Simulation summary

r2SCAN+U+rVV10 gives orthorhombic Ni$_4$Nb$_2$O$_9$ [#60] a unit cell volume (60 atoms) of 630.0 Å³ and a volume per atom of 10.50 Å³.
PBEsol predicts that LaAg3AuIn [R3m] has a unit cell volume (hexagonal axes, Z = 3) of 367.4 Å³ and a volume per atom of 20.41 Å³.
r2SCAN predicts that tetragonal Ba$_2$MnZn$_2$P$_2$O$_2$ [#139] has a unit cell volume (Z = 2) of 332.5 Å³.
PBEsol predicts that Sc2TiSbO6 [R3] has a unit cell volume (hexagonal axes, 30 atoms) of 364.0 Å³.
r2SCAN+rVV10 predicts that tetragonal Na$_2$HgO$_2$ [#139] has a unit cell volume (Z = 2) of 149.5 Å³.
MS0 gives rhombohedral Na$_3$TeO$_3$F$_3$ [#146] a unit cell volume (hexagonal axes, 30 atoms) of 399.6 Å³.
PBEsol gives rhombohedral GaAlO$_3$ [#148] a unit cell volume (hexagonal axes, 30 atoms) of 274.2 Å³ and a volume per atom of 9.139 Å³.
HSEsol gives orthorhombic LaCo$_2$GeN [#63] (remark: doubtful) a unit cell volume (20 atoms) of 293.6 Å³ and a volume per atom of 14.68 Å³.
r2SCAN+D3(BJ)-ATM predicts that BaPtZnAl2 [I4mm] has a unit cell volume of 215.0 Å³ and a number of formula units Z of 2.
r2SCAN+rVV10 gives hexagonal YbBC [#187] a unit cell volume (3 atoms) of 30.12 Å³ and a volume per atom of 10.04 Å³.
PBE gives L12 Pt$_3$Fe [#221] (remark: not the ground state) a unit cell volume of 59.84 Å³, a number of formula units Z of 1 and a volume per atom of 14.96 Å³.
PBEsol predicts that SrHg [Pm-3m] has a unit cell volume (2 atoms) of 60.40 Å³.